[r2SCAN] Mg2HfIr3 in Cmmm: N(E_F) with SOC = 0.26 per eV per atom, atomisation energy per atom including spin-orbit effects = 5.50 eV atom⁻¹
[r2SCAN] LuThPt₂ in Amm2, No. 38: N(E_F) with SOC = 0.70 per eV per atom